HSE predicts that Be2F8MnSr (C2/m, No. 12) has a magnitude of the largest Mn magnetic moment within atomic spheres of 4.22 μ_B. HSE predicts that Cl3IW (C2/m, No. 12) has a magnitude of the largest W magnetic moment within atomic spheres of 1.16 μ_B. HSE predicts that F6K2NaNi (I4/mmm, No. 139) has a magnitude of the largest Ni magnetic moment within atomic spheres of 0.83 μ_B. HSE gives VP2O7 (P21/c) a magnitude of the largest V magnetic moment within atomic spheres of 0.79 μ_B.